Simulation summary

Formula  Space group  Functional  Volume-normalised absorption cross-section of a small spherical particle in water over 400–700 nm [μm²/μm³]  Volume-normalised absorption cross-section of a small spherical particle in water over 700–1350 nm [μm²/μm³]
Sc$_3$Ni$_2$Al  No. 227  r2SCAN  17  4.4
Y$_6$Ge$_2$AsTe$_3$  No. 12  r²SCAN+rVV10  13  4.1
MoPt$_3$  No. 59  r2SCAN  7.3  2.4
ZrGa$_3$  No. 139  r2SCAN  7.0  4.9
TaFeCoNi  No. 47  r2SCAN  7.7  2.6
MoCrCoIr  No. 47  r2SCAN  7.4  2.9
Y$_5$MgAu$_6$  No. 71  r2SCAN  30  5.6
CaIr$_2$Ga$_9$  No. 191  r2SCAN  8.6  2.6
Ti$_5$In  No. 189  r2SCAN  14  3.8
TiVMnFe  No. 216  r2SCAN  14  5.6
Y8ZnTe4Se3  R-3m  r²SCAN+rVV10  22  13
Sc$_{12}$Pt$_6$Bi  No. 204  r2SCAN  17  4.7
L10 PtCd  -  r2SCAN  21  6.0
Y$_2$RhAu  No. 123  r2SCAN  27  7.0
Ba$_2$RhIr  No. 160  r²SCAN+rVV10  15  6.4
Sc$_2$PdIn  No. 123  r2SCAN  20  9.3
Sc$_4$RhAl$_3$  No. 123  r2SCAN  15  3.7
Fe$_4$Zn  No. 69  r2SCAN  18  5.6
CaAu2Ge2  I4/mmm  r2SCAN  14  8.8
Mg$_2$Pd$_5$Pt  No. 55  r2SCAN  17  4.7
Sr2LaPt4Ga3  P-4m2  r2SCAN  22  7.7
Sr$_2$CaSn$_5$  No. 63  r2SCAN  14  4.4
NdAuSn  No. 194  r2SCAN  18  5.3
Au$_2$ZnGa$_8$  No. 12  r2SCAN  8.0  2.6